1. tetragonal TiRu2Ge (P4/mmm, no. 123): PET-OMAD-S (machine-learned potential) third-law entropy at 298.15 K 110.64 J/(mol K)
2. Sr2CdO3 (P-3m1): PBEsol third-law entropy at 298.15 K 166.44 J/(mol K)
3. hexagonal BaAgP (P63/mmc, no. 194): PET-OMAD-S (machine-learned potential) third-law entropy at 298.15 K 124.80 J/(mol K)
4. rhombohedral Sr2SbI (R-3m, no. 166): PET-OMAD-S (machine-learned potential) third-law entropy at 298.15 K 198.76 J/(mol K)
5. tetragonal RuIr (P4/mmm, no. 123): LDA third-law entropy at 298.15 K 63.58 J/(mol K)